DFT results

We ran r2SCAN+rVV10 on orthorhombic Cs₂BeSiO₄ in Imm2 and found that its net magnetic moment μ is 0.00 μB/atom.
We ran DFT-PBE on LiCl in Pm-3n and found that its net magnetic moment μ is 0.00 μB/atom.
We ran DFT-PBEsol on YCo2B2C in I4/mmm and found that its net magnetic moment μ is 0.00 μB/atom.
When Si2Te3 in P-31m is calculated with r2SCAN+rVV10, the net magnetic moment μ is 0.00 μB/atom.